DFT results

Q: What does DFT-r2SCAN give for the (10-11) surface plane of tantalum aluminum carbide (Ta5Al3C) (P63/mcm) (terminated by half a layer of TaAl over TaAl and Ta2C)?
A: The work function is 4.28 eV.

Q: What does DFT-HSE06 give for holes in cesium samarium sulfide (CsSmS2) (P63/mmc)?
A: The highest power factor normalised by the relaxation time at 300 K is 13 ×10¹⁰ W/(m K² s), the highest power factor normalised by the relaxation time at 600 K is 27 ×10¹⁰ W/(m K² s) and the highest power factor normalised by the relaxation time at 900 K is 45 ×10¹⁰ W/(m K² s).

Task: estimate the DFT-r2SCAN result for lanthanum titanium boride (LaTiB4) (P6/mmm).
Answer: La 5d contribution to N(EF) in states per eV per La atom 0.71, La 4f contribution to N(EF) in states per eV per La atom 0.13, Ti 3d contribution to N(EF) in states per eV per Ti atom 0.49 and B 2p contribution to N(EF) in states per eV per B atom 0.099

Q: What does r2SCAN+U give for magnesium chromium fluoride (MgCrF4) (C2/c)?
A: The Mg root mean square displacement (1D RMSD) at 298 K is 0.089 Å, the Cr root mean square displacement (1D RMSD) at 298 K is 0.094 Å and the F root mean square displacement (1D RMSD) at 298 K is 0.109 Å.